Calculations on the point defect W_V in ZrVAg in P4/nmm (site fraction 1/8) with r²SCAN yield a substitution energy of -0.06 eV.
With r²SCAN, we obtain for the point defect I_S (site 1 of 2) in Y4CS3 in I4/mmm (site fraction 1/12) a substitution energy of 3.70 eV.
Calculations on the point defect Bi_Si in Ir3Si in I4/mcm (site fraction 1/8) with HSE yield a substitution energy of 4.23 eV.
With MACE-MPA-0 (machine-learned potential), we obtain for the point defect Cu_Zn (site 1 of 2) in willemite-type zinc orthogermanate (site fraction 1/12) a substitution energy of 2.50 eV.
Calculations on the point defect In_Ga in AgCuGa in P-6m2 (site fraction 1/12) with PET-MAD-S 1.6 (machine-learned potential) yield a substitution energy of 0.29 eV.
With GGA-PBEsol, we obtain for the point defect Zn_Ga (4-fold site) in Ba2CuGa3Ge4 in C222 (site fraction 1/9) a substitution energy of -0.07 eV.
With MS-B86bl, we obtain for Ag substituting for Pd (11-fold site) in BaPd4B in Pnma (1 in 16) (remark: doubtful: it includes the strain energy of another functional's geometry) a substitution energy of 0.53 eV.
With SOGGA, we obtain for Li substituting for Ag (12-fold site) in Sr2Pt5Ag5 in Pmmm (1 in 10) (remark: doubtful: it includes the strain energy of another functional's geometry) a substitution energy of -0.54 eV.
Calculations on Cd substituting for Sn (site 2 of 3) in Mg4Pd2Sn5 in P2/m (1 in 15) with r²SCAN (remark: doubtful) yield a substitution energy of -0.20 eV.
With SG4, we obtain for Cd substituting for Ga in TaPt9Ga2 in P4/mmm (1 in 8) (remark: doubtful: it includes the strain energy of another functional's geometry) a substitution energy of 1.00 eV.
Calculations on As substituting for S (next to 2 Au) in LaAuS2 in Pc (1 in 16) with HSE yield a substitution energy of 1.87 eV.
Calculations on Zn substituting for Ga in Sc4Rh2PtGa in R-3m (1 in 4) with SG4 (remark: doubtful: it includes the strain energy of another functional's geometry) yield a substitution energy of 0.48 eV.